Calculated properties

HSEsol predicts that Zr2Nb (No. 63) has a conventional cell volume of 249.9 Å³, a number of atoms in the cell of 12 and a volume per atom of 20.82 Å³.

HSE gives Ba2YO3F (No. 129) a cell volume V (14 atoms) of 259.9 Å³.

Stillinger-Weber (force field) gives Hg3S2Se (P63mc) a unit cell volume (12 atoms) of 312.9 Å³.

r²SCAN gives Al3B (P-6m2) a unit cell volume of 1075 Å³ and a number of formula units Z of 20.

r²SCAN predicts that Ca2Rh2Ag (No. 12) has a unit cell volume (10 atoms) of 210.0 Å³.

r²SCAN predicts that NaAgBaCoV2O8 (No. 156) has a conventional cell volume (14 atoms) of 187.7 Å³ and a volume per atom of 13.41 Å³.

PET-OMAD-S (machine-learned potential) predicts that Ba4Te3Se (No. 229) has a unit cell volume (16 atoms) of 559.9 Å³.

r2SCAN-L gives TiTaSi (P4/nmm) a volume of the conventional unit cell (Z = 2) of 99.53 Å³ and a volume per atom of 16.59 Å³.

PET-MAD-S 1.6 (machine-learned potential) gives RhAuCu4 (F-43m) a unit cell volume (24 atoms) of 307.6 Å³.

PET-OMat-S (machine-learned potential) gives Ta5W4 (No. 164) a volume of the unit cell of 154.9 Å³ and a number of atoms in the cell of 9.

MACE-MPA-0 (machine-learned potential) predicts that Fe2Ir4GaAl (No. 123) has a unit cell volume of 111.8 Å³, a number of formula units Z of 1 and a volume per atom of 13.98 Å³.

r2SCAN+rVV10 predicts that Nb4WSe10 (No. 160) has a unit-cell volume (hexagonal axes) of 982.3 Å³ and a number of atoms in the cell of 45.

r²SCAN predicts that MgGa4 (No. 74) has a cell volume V (Z = 4) of 360.2 Å³ and a volume per atom of 18.01 Å³.

r²SCAN predicts that arsenopyrite-type OsAsS has a unit cell volume (Z = 4) of 196.8 Å³.

MACE-MPA-0 (machine-learned potential) predicts that Ca2LaTaO6 (No. 12) has a unit cell volume of 292.8 Å³ and a number of formula units Z of 2.

r²SCAN predicts that La5Se7 (No. 12) has a cell volume V (Z = 2) of 729.1 Å³.

r²SCAN gives LuCo4Cd (No. 216) a cell volume (Z = 4) of 340.6 Å³.

r2SCAN+rVV10 gives Ni4Pd (No. 8) a unit cell volume of 341.1 Å³ and a number of formula units Z of 6.

HSE predicts that Cd3Al2GaBi3Te3 (Cm) has a conventional cell volume of 805.2 Å³ and a number of atoms in the cell of 24.

PET-MAD-S 1.6 (machine-learned potential) predicts that ZnLuGaSe2STe (No. 1) has a volume of the unit cell (Z = 1) of 189.5 Å³ and a volume per atom of 27.07 Å³.

r²SCAN gives Nb2NiOs5 (No. 123) a unit cell volume (8 atoms) of 115.7 Å³.

r²SCAN gives Ni2PbGa2 (No. 194) a cell volume of 165.3 Å³, a number of formula units Z of 2 and a volume per atom of 16.53 Å³.

PBE+U predicts that CsGdCdTe3 (No. 63) has a cell volume V of 953.5 Å³ and a number of atoms in the cell of 24.

LDA predicts that NbS (No. 187) has a volume of the unit cell (2 atoms) of 29.87 Å³.